First-principles data

ZrPdPt2 (space group P4/mmm), spin-orbit: if heavy
functional: the bands' velocities (r2SCAN, with PBEsol's spin-orbit correction)
plasma energy ħω_p calculated with r2SCAN, including any SOC shift: 2.40 eV